We ran r²SCAN+rVV10 on NaOH·4H2O (C2, monoclinic) and found that its 2p orbital population per O atom (occupied states) is 5.1, its DOS-weighted average of E − E_VBM over occupied O 2p states is -2.81 eV, its 1s orbital population per H atom (occupied states) is 0.4 and its DOS-weighted average of E − E_VBM over occupied H 1s states is -6.00 eV.
We ran r2SCAN on TiCrRuGa (F-43m, cubic) and found that its 4s orbital population per Ga atom (occupied states) is 1.1, its band center ε_4s − EF of occupied Ga states is -7.76 eV, its 4p orbital population per Ga atom (occupied states) is 2.5 and its band center ε_4p − EF of occupied Ga states is -3.63 eV.
We ran r2SCAN on La2YRu (Pnma, orthorhombic) and found that its 5d orbital population per La atom (occupied states) is 2.3, its band center ε_5d − EF of occupied La states is -1.60 eV, its 4f orbital population per La atom (occupied states) is 0.2, its band center ε_4f − EF of occupied La states is -1.53 eV, its 4d orbital population per Y atom (occupied states) is 1.8 and its band center ε_4d − EF of occupied Y states is -1.43 eV.
When La6CoNi2 (P21/c) is calculated with r2SCAN, the 3d orbital population per Ni atom (occupied states) is 8.8 and the band center ε_3d − EF of occupied Ni states is -1.96 eV.
We ran r2SCAN on Zr6Co5Cu (Immm, orthorhombic) and found that its 4d orbital population per Zr atom (occupied states) is 3.2, its band center ε_4d − EF of occupied Zr states is -2.34 eV, its 3d orbital population per Co atom (occupied states) is 7.7, its band center ε_3d − EF of occupied Co states is -2.46 eV, its 3d orbital population per Cu atom (occupied states) is 9.6 and its band center ε_3d − EF of occupied Cu states is -3.48 eV.
We ran r²SCAN+rVV10 on C13H11NO3S (P-1, triclinic) and found that its 2p orbital population per C atom (occupied states) is 2.8, its DOS-weighted average of E − E_VBM over occupied C 2p states is -4.16 eV, its 1s orbital population per H atom (occupied states) is 0.7, its DOS-weighted average of E − E_VBM over occupied H 1s states is -5.37 eV, its 2p orbital population per O atom (occupied states) is 4.7 and its DOS-weighted average of E − E_VBM over occupied O 2p states is -3.01 eV.
We ran r²SCAN+rVV10 on La3BiTe3 (R-3, rhombohedral) and found that its 5d orbital population per La atom (occupied states) is 1.9, its 4f orbital population per La atom (occupied states) is 0.2, its DOS-weighted average of E − E_VBM over occupied La 4f states is -1.19 eV, its 6s orbital population per Bi atom (occupied states) is 1.6, its DOS-weighted average of E − E_VBM over occupied Bi 6s states is -9.70 eV and its 6p orbital population per Bi atom (occupied states) is 3.7.
When La5Si5I3 (C2/m, monoclinic) is calculated with r²SCAN+rVV10, the 5d orbital population per La atom (occupied states) is 2.2, the band center ε_5d − EF of occupied La states is -2.70 eV, the 4f orbital population per La atom (occupied states) is 0.2, the band center ε_4f − EF of occupied La states is -2.09 eV, the 3p orbital population per Si atom (occupied states) is 2.8 and the band center ε_3p − EF of occupied Si states is -2.90 eV.
When La12Ni6Si (Im-3, cubic) is calculated with r2SCAN, the 5d orbital population per La atom (occupied states) is 2.3, the band center ε_5d − EF of occupied La states is -1.68 eV, the 4f orbital population per La atom (occupied states) is 0.2, the band center ε_4f − EF of occupied La states is -1.47 eV, the 3d orbital population per Ni atom (occupied states) is 8.8 and the band center ε_3d − EF of occupied Ni states is -2.14 eV.
We ran r2SCAN on BaIr4Ga6 (P-6m2, hexagonal) and found that its 4p orbital population per Ga atom (occupied states) is 2.0 and its band center ε_4p − EF of occupied Ga states is -3.89 eV.
We ran r2SCAN on YFeIrGe2 (I-4m2, tetragonal) and found that its 4s orbital population per Ge atom (occupied states) is 1.3, its band center ε_4s − EF of occupied Ge states is -9.91 eV, its 4p orbital population per Ge atom (occupied states) is 3.0 and its band center ε_4p − EF of occupied Ge states is -4.10 eV.
When Ag2HgGeSeS3 (Cm) is calculated with r2SCAN, the 4p orbital population per Ge atom (occupied states) is 2.2, the 4p orbital population per Se atom (occupied states) is 4.7, the DOS-weighted average of E − E_VBM over occupied Se 4p states is -2.74 eV, the 3p orbital population per S atom (occupied states) is 4.8 and the DOS-weighted average of E − E_VBM over occupied S 3p states is -3.19 eV.
We ran r²SCAN+rVV10 on TlTaBr6 (C2/c, monoclinic) and found that its 6s orbital population per Tl atom (occupied states) is 2.0, its DOS-weighted average of E − E_VBM over occupied Tl 6s states is -3.17 eV, its 6p orbital population per Tl atom (occupied states) is 0.8, its 5d orbital population per Ta atom (occupied states) is 3.4, its 4p orbital population per Br atom (occupied states) is 5.2 and its DOS-weighted average of E − E_VBM over occupied Br 4p states is -1.77 eV.
We ran r2SCAN on ZnCr2O7 (P21, monoclinic) and found that its 3d orbital population per Zn atom (occupied states) is 9.9, its DOS-weighted average of E − E_VBM over occupied Zn 3d states is -4.27 eV, its 3d orbital population per Cr atom (occupied states) is 3.9, its DOS-weighted average of E − E_VBM over occupied Cr 3d states is -3.70 eV, its 2p orbital population per O atom (occupied states) is 4.7 and its DOS-weighted average of E − E_VBM over occupied O 2p states is -2.31 eV.
We ran r2SCAN on Ti2NbIr (P42/mmc, tetragonal) and found that its 3d orbital population per Ti atom (occupied states) is 2.9, its band center ε_3d − EF of occupied Ti states is -1.50 eV, its 4d orbital population per Nb atom (occupied states) is 4.4, its band center ε_4d − EF of occupied Nb states is -2.19 eV, its 5d orbital population per Ir atom (occupied states) is 7.9 and its band center ε_5d − EF of occupied Ir states is -3.24 eV.
We ran r²SCAN+rVV10 on C36H12F4N4 (P-1, triclinic) and found that its 2p orbital population per F atom (occupied states) is 5.0 and its DOS-weighted average of E − E_VBM over occupied F 2p states is -7.07 eV.
We ran r²SCAN+rVV10 on C18H12Br2O2 (P21, monoclinic) and found that its 4p orbital population per Br atom (occupied states) is 5.0 and its DOS-weighted average of E − E_VBM over occupied Br 4p states is -3.20 eV.
We ran r2SCAN on BaAg8Al4 (I4/mmm) and found that its 5p orbital population per Ba atom (occupied states) is 6.0, its band center ε_5p − EF of occupied Ba states is -13.28 eV, its 4d orbital population per Ag atom (occupied states) is 9.8, its band center ε_4d − EF of occupied Ag states is -5.18 eV, its 3p orbital population per Al atom (occupied states) is 2.8 and its band center ε_3p − EF of occupied Al states is -3.22 eV.
When SrNbO3 (R-3c, rhombohedral) is calculated with r2SCAN, the 4d orbital population per Nb atom (occupied states) is 3.0, the band center ε_4d − EF of occupied Nb states is -5.55 eV, the 2p orbital population per O atom (occupied states) is 5.0 and the band center ε_2p − EF of occupied O states is -6.15 eV.
When MgNiSn2 (Cmcm, orthorhombic) is calculated with r2SCAN, the 3d orbital population per Ni atom (occupied states) is 9.0, the band center ε_3d − EF of occupied Ni states is -2.26 eV, the 5s orbital population per Sn atom (occupied states) is 1.5, the band center ε_5s − EF of occupied Sn states is -7.75 eV, the 5p orbital population per Sn atom (occupied states) is 3.1 and the band center ε_5p − EF of occupied Sn states is -3.87 eV.
We ran r2SCAN on PrMgSi2 (I41/amd, tetragonal) and found that its 5d orbital population per Pr atom (occupied states) is 2.5, its band center ε_5d − EF of occupied Pr states is -2.53 eV, its 3p orbital population per Si atom (occupied states) is 3.1 and its band center ε_3p − EF of occupied Si states is -3.45 eV.
We ran r2SCAN on Y2SbO2 (I4/mmm, tetragonal) and found that its 2p orbital population per O atom (occupied states) is 4.9 and its band center ε_2p − EF of occupied O states is -4.47 eV.
When Sc3Pd4Sn4 (Immm, orthorhombic) is calculated with r2SCAN, the 3d orbital population per Sc atom (occupied states) is 1.8, the band center ε_3d − EF of occupied Sc states is -1.71 eV, the 4d orbital population per Pd atom (occupied states) is 9.3, the band center ε_4d − EF of occupied Pd states is -3.42 eV, the 5s orbital population per Sn atom (occupied states) is 1.4 and the band center ε_5s − EF of occupied Sn states is -7.88 eV.
When Ta4Fe7Ge6 (Im-3m) is calculated with r2SCAN, the 5d orbital population per Ta atom (occupied states) is 4.1, the band center ε_5d − EF of occupied Ta states is -3.09 eV, the 3d orbital population per Fe atom (occupied states) is 6.9, the band center ε_3d − EF of occupied Fe states is -2.45 eV, the 4s orbital population per Ge atom (occupied states) is 1.4 and the band center ε_4s − EF of occupied Ge states is -9.94 eV.
We ran r²SCAN+U on CrPaAsO6 (P-31c, trigonal) and found that its 4s orbital population per As atom (occupied states) is 1.3, its band center ε_4s − EF of occupied As states is -8.95 eV, its 4p orbital population per As atom (occupied states) is 1.4, its band center ε_4p − EF of occupied As states is -6.61 eV, its 2p orbital population per O atom (occupied states) is 4.7 and its band center ε_2p − EF of occupied O states is -4.14 eV.
We ran r²SCAN+rVV10 on C6H10HgO2 (P21/c, monoclinic) and found that its 2p orbital population per O atom (occupied states) is 4.7 and its DOS-weighted average of E − E_VBM over occupied O 2p states is -3.32 eV.
When BiNiPaO6 (P312) is calculated with r²SCAN+U, the 6d orbital population per Pa atom (occupied states) is 1.5, the DOS-weighted average of E − E_VBM over occupied Pa 6d states is -3.29 eV, the 5f orbital population per Pa atom (occupied states) is 1.4, the DOS-weighted average of E − E_VBM over occupied Pa 5f states is -1.96 eV, the 2p orbital population per O atom (occupied states) is 4.8 and the DOS-weighted average of E − E_VBM over occupied O 2p states is -2.34 eV.
When InNb6Te8 (P-6, hexagonal) is calculated with r2SCAN, the 5s orbital population per In atom (occupied states) is 1.8, the band center ε_5s − EF of occupied In states is -4.58 eV, the 5p orbital population per In atom (occupied states) is 1.3, the 4d orbital population per Nb atom (occupied states) is 4.4, the band center ε_4d − EF of occupied Nb states is -2.29 eV and the 5s orbital population per Te atom (occupied states) is 1.7.
We ran r²SCAN+U+rVV10 on Rb3Mn2Br2Cl5 (I4/mmm, tetragonal) and found that its 4p orbital population per Rb atom (occupied states) is 6.0, its DOS-weighted average of E − E_VBM over occupied Rb 4p states is -9.15 eV, its 3d orbital population per Mn atom (occupied states) is 5.2, its DOS-weighted average of E − E_VBM over occupied Mn 3d states is -2.65 eV, its 4p orbital population per Br atom (occupied states) is 5.7 and its DOS-weighted average of E − E_VBM over occupied Br 4p states is -1.06 eV.
When Y2NiRuAl (Imm2, orthorhombic) is calculated with r2SCAN, the 3p orbital population per Al atom (occupied states) is 2.2 and the band center ε_3p − EF of occupied Al states is -2.81 eV.
We ran r2SCAN on CaLa2Rh (R3m, rhombohedral) and found that its 5d orbital population per La atom (occupied states) is 2.1, its band center ε_5d − EF of occupied La states is -1.79 eV, its 4f orbital population per La atom (occupied states) is 0.2, its band center ε_4f − EF of occupied La states is -2.23 eV, its 4d orbital population per Rh atom (occupied states) is 8.3 and its band center ε_4d − EF of occupied Rh states is -2.86 eV.
We ran r²SCAN+rVV10 on AgBiSBr2 (Cmcm, orthorhombic) and found that its 4d orbital population per Ag atom (occupied states) is 9.9, its DOS-weighted average of E − E_VBM over occupied Ag 4d states is -3.10 eV, its 6s orbital population per Bi atom (occupied states) is 2.0, its DOS-weighted average of E − E_VBM over occupied Bi 6s states is -10.94 eV, its 6p orbital population per Bi atom (occupied states) is 2.1 and its 3p orbital population per S atom (occupied states) is 4.7.